DFT results

CeMnAl<sub>2</sub> (Cmcm); r2SCAN; nearest neighbours (Ce–Mn): 2.08 Å; nearest neighbours (Mn–Al): 2.63 Å